DFT results

Task: estimate the the study of adsorption in HSE06 (starting from r2SCAN's structures) result for the (01-18) face of Ti3WC4 [R-3m].
Answer: ΔE_H* (HSE06) -0.324 eV